Task: estimate the DFT (r2SCAN) result for tetragonal Sc5Mo2 in I4/mmm, #139.
Answer: unit cell volume (Z = 2) 306.7 Å³ and volume per atom 21.91 Å³

Task: estimate the r²SCAN+D3(BJ) result for trigonal Ga4Al4TeSe3S4 in P3m1, #156.
Answer: cell volume 382.4 Å³ and number of formula units Z 1

Q: What does PET-MAD-S 1.6 (machine-learned potential) give for orthorhombic Ta3CN2 in Amm2, #38?
A: The volume of the unit cell (12 atoms) is 139.9 Å³ and the volume per atom is 11.65 Å³.

Q: What does DFT (r2SCAN) give for RbAu3Ge in R3m?
A: The unit-cell volume (hexagonal axes) is 370.0 Å³, the number of formula units Z is 3 and the volume per atom is 24.67 Å³.